Calculations on lonsdaleite (carbon) with GFN1-xTB (tight binding) yield a unit cell volume of 22.32 Å³, a number of atoms in the cell of 4 and a volume per atom of 5.580 Å³.

Calculations on CdSnO2 (P4mm) with SevenNet-0+D3(BJ) (machine-learned potential) yield a cell volume of 62.24 Å³ and a number of atoms in the cell of 4.

With PBEsol, we obtain for TaZrC2 (R-3m) a volume of the unit cell (hexagonal axes) of 140.9 Å³ and a number of atoms in the cell of 12.

Calculations on NaPt2Se3 (R-3m) with PBEsol yield a unit cell volume (hexagonal axes, 36 atoms) of 817.1 Å³ and a volume per atom of 22.70 Å³.

With r2SCAN, we obtain for ScTi3As2 (I4mm) a unit cell volume of 202.6 Å³ and a number of atoms in the cell of 12.

Calculations on FeIr2 (Fmmm) with GAM yield a cell volume (Z = 4) of 165.3 Å³.

Calculations on In4NAs3 (Amm2) with HSE06 yield a volume of the unit cell of 396.2 Å³ and a number of formula units Z of 2.

With r2SCAN, we obtain for GeSc2Te4 (I-4m2) a cell volume of 408.4 Å³ and a number of formula units Z of 2.

Calculations on Ni2InSn (P6_3/mmc) with PET-OMat-S (machine-learned potential) yield a unit cell volume of 131.4 Å³ and a number of formula units Z of 2.

With r2SCAN, we obtain for Ca3IrO6 (P2_1/c) a unit cell volume of 255.6 Å³, a number of atoms in the cell of 20 and a volume per atom of 12.78 Å³.

Calculations on UAsS (P4/nmm) with PBEsol yield a unit cell volume of 114.5 Å³, a number of atoms in the cell of 6 and a volume per atom of 19.08 Å³.

Calculations on Cu2InGaSe4 (I-4) with PET-OMAD-S (machine-learned potential) yield a unit cell volume of 364.3 Å³, a number of formula units Z of 2 and a volume per atom of 22.77 Å³.

With PBEsol, we obtain for BaCu2Al (C2/m) a conventional cell volume of 177.3 Å³, a number of atoms in the cell of 8 and a volume per atom of 22.17 Å³.

With optB86b-vdW, we obtain for W2RhAl5 (P4/mmm) a cell volume V (8 atoms) of 119.4 Å³.

With PBEsol, we obtain for Ge4SnSe2Te3 (R-3m) a volume of the conventional unit cell (hexagonal axes, 30 atoms) of 749.0 Å³.

Calculations on HgCd3Se2Te2 (Cmm2) with r2SCAN yield a unit-cell volume (16 atoms) of 513.9 Å³.

Calculations on TaTiMo10 (C2/m) with r²SCAN+SOC yield a unit cell volume (Z = 2) of 378.8 Å³.

With optPBE-vdW, we obtain for Hg4CdSe4Te (Imm2) a cell volume V of 646.0 Å³ and a number of formula units Z of 2.

With r2SCAN, we obtain for Pd2In3Sn (C222_1) a conventional cell volume (24 atoms) of 511.9 Å³.

With SevenNet-0 (machine-learned potential), we obtain for OsFeP4 (P2/m) a cell volume V of 83.18 Å³ and a number of atoms in the cell of 6.

With rev-vdW-DF2, we obtain for TaW2S6 (Cm) a volume of the unit cell of 328.2 Å³ and a number of formula units Z of 2.

Calculations on SrPd5 (P6/mmm) with PBEsol yield a unit cell volume of 108.4 Å³, a number of atoms in the cell of 6 and a volume per atom of 18.06 Å³.

With PET-MAD-S 1.6 (machine-learned potential), we obtain for BaSr4Ca (P4/mmm) a unit cell volume of 328.5 Å³ and a number of atoms in the cell of 6.

With PET-MAD-S 1.6 (machine-learned potential), we obtain for MgZrZn (P4/nmm) (remark: doubtful: it relaxed to a cell whose proportions differ from the given one's by over 8%) a unit cell volume of 117.9 Å³ and a number of formula units Z of 2.

Calculations on AlCr4O12 (R3c) with r²SCAN+U yield a conventional cell volume (hexagonal axes) of 1497 Å³, a number of atoms in the cell of 102 and a volume per atom of 14.68 Å³.

Calculations on ordered Cd0.5Zn0.5Se (I-42d) with GAM yield a unit-cell volume (16 atoms) of 447.6 Å³.

Calculations on CaCu5-type LaNi5 (P6/mmm) with PET-OMat-S (machine-learned potential) yield a cell volume (6 atoms) of 85.21 Å³.

Calculations on TiTaVC2 (C2) with r2SCAN yield a volume of the conventional unit cell (Z = 2) of 120.1 Å³.

With r2SCAN, we obtain for indium monosulfide (Pnnm) a cell volume (Z = 4) of 198.7 Å³ and a volume per atom of 24.84 Å³.

Calculations on MnNi4Si2Ge4 (I-42m) with PBEsol yield a unit cell volume (Z = 2) of 310.3 Å³.

Calculations on La6FeCu2 (P2_1/c) with r2SCAN yield a unit cell volume (18 atoms) of 537.7 Å³.

With PBEsol, we obtain for ZnCu6Si (P-6m2) a cell volume of 92.90 Å³ and a number of formula units Z of 1.